RaPt2 (space group Fd-3m) | DFT (r2SCAN) | ΔEf: -0.69 eV/atom
magnesium aluminate spinel (space group Fd-3m) | hybrid DFT (HSE06) | ΔEf: -3.10 eV/atom [experiment: formation enthalpy = -2299.9 kJ/mol (298 K)]
Pb3ScCl9 (space group R-3) | DFT (r2SCAN) | ΔEf: -1.67 eV/atom
Pd2Pt4Si3 (space group I-4m2) | DFT-PBE | ΔEf: -0.70 eV/atom
K2CeCu2S4 (space group C2/m) | DFT (r2SCAN) | ΔEf: -1.38 eV/atom
Na3Ir4Ge4 (space group I-43m) | DFT (r2SCAN) | ΔEf: -0.37 eV/atom
Al3RhO6 (space group Cm) | r²SCAN+rVV10 | ΔEf: -2.70 eV/atom
EuAg5 (space group P6/mmm) | DFT (r2SCAN) | ΔEf: -0.17 eV/atom
calcite-type scandium borate | DFT (r2SCAN) | ΔEf: -3.27 eV/atom
Ca2Pd2Ge (space group P4/mbm) | DFT (r2SCAN) | ΔEf: -0.62 eV/atom
La2SnSe4 (space group C2), ISPIN = 1 | r²SCAN+rVV10 | ΔEf: -1.78 eV/atom
HfTiN2 (space group R3m) | rVV10 | ΔEf: -1.52 eV/atom
Bi2SeS (space group P3m1) | r²SCAN+rVV10 | ΔEf: -0.35 eV/atom
Li3Mn4O8 (space group R-3m) | r²SCAN+U | ΔEf: -2.04 eV/atom
HfOS (space group P213) | r²SCAN+rVV10 | ΔEf: -2.85 eV/atom
Sc4NCl6 (space group Pbam) | r²SCAN+rVV10 | ΔEf: -2.31 eV/atom
Zr2MoP2 (space group P4/mbm) | DFT (r2SCAN) | ΔEf: -1.09 eV/atom
TiNbCu2 (space group P-6m2) | DFT-PBEsol | ΔEf: 0.17 eV/atom
NaAlSiS4 (space group I222) | DFT (r2SCAN) | ΔEf: -1.16 eV/atom
YCo4In (space group F-43m) | DFT (r2SCAN) | ΔEf: -0.10 eV/atom
TaZrC2 (space group P-4m2) | DFT-PBEsol | ΔEf: -0.18 eV/atom
TiB (space group Pnma) | DFT-PBE | ΔEf: -0.84 eV/atom [experiment: formation enthalpy = -160.25 kJ/mol (298 K)]
SiAs (space group P63/mmc) | DFT (r2SCAN) | ΔEf: -0.11 eV/atom
Mn2Al3 (space group P4_132) | DFT (r2SCAN) | ΔEf: -0.20 eV/atom [experiment: Mn2Al3 (phase not stated): formation enthalpy = -15.3 kcal/mol (298 K)]
KZn(SO4)Br (space group P4/n) | DFT (r2SCAN) | ΔEf: -1.67 eV/atom
Li4LaGe2 (space group R-3m) | DFT (r2SCAN) | ΔEf: -0.53 eV/atom
WMoC2 (space group Imm2) | DFT (r2SCAN) | ΔEf: -0.22 eV/atom
SrPd2Be2 (space group I4/mmm) | DFT-PBEsol | ΔEf: -0.42 eV/atom
Y2RhAgBi2 (space group I-42d) | r²SCAN+rVV10 | ΔEf: -0.78 eV/atom
Mn2IrGe (space group F-43m) | DFT-PBEsol | ΔEf: -0.16 eV/atom
TaVN (space group P4/nmm) | DFT-PBEsol | ΔEf: -0.99 eV/atom
Na6NHBr2 (space group Fm-3m) | DFT (r2SCAN) | ΔEf: -0.65 eV/atom